First-principles data

Calculations on Tl2WSe4 (C222) with vdW-DF-cx yield a magnetic moment per formula unit of 0.00 μB.
Calculations on Sr₂CrAsO₆ (Fm3̄m) with r²SCAN yield a net moment of 0.00 μB/formula unit.
With r²SCAN, we obtain for TlPb₂LaSnSe₄S (R3m) a total magnetization of 0.00 μB per formula unit.
With OFR2, we obtain for VPd₂Cu (Fmmm) a magnetic moment of 0.00 μB/formula unit.